Simulation summary

According to r2SCAN, cubic NbRhZn2 in F-43m, cubic has an optical dielectric constant (real part, 633 nm) of -5.6 and an optical dielectric constant (imaginary part, 633 nm) of 62.
According to r²SCAN+rVV10, monoclinic Co3RhSe8 in C2/m, monoclinic has an optical dielectric constant (real part, 633 nm) of 3.1 and an optical dielectric constant (imaginary part, 633 nm) of 17.